Computed values

With DFT-r2SCAN, we obtain for triclinic Ga₂Ce₄O₄S₅ in P1 a states at the Fermi level of 0.75 per eV per atom.
With DFT-r2SCAN, we obtain for orthorhombic GaRu₆Ta₅ in Immm a states at the Fermi level of 0.76 per eV per atom.
Calculations on monoclinic FeMnTe₄ in P2/m with r²SCAN+rVV10 yield a states at the Fermi level of 0.47 per eV per atom.
With DFT-r2SCAN, we obtain for orthorhombic Pt₆Pd₅Mg in Immm a states at the Fermi level of 1.49 per eV per atom.